Computed values

Task: estimate the DFT-r2SCAN result for W5VTa2 (I4/mmm).
Answer: states at Fermi level with spin-orbit coupling 0.46 per eV per atom and cohesive energy with spin-orbit coupling 7.27 eV/atom

Q: What does HSE06 with spin–orbit coupling give for conduction electrons in w-boron nitride (P63mc)?
A: The Seebeck coefficient at 300 K (doping 1e+18 per cm³) is -437 μV/K, the Seebeck coefficient at 300 K (doping 1e+19 per cm³) is -244 μV/K and the Seebeck coefficient at 300 K (doping 1e+20 per cm³) is -86 μV/K.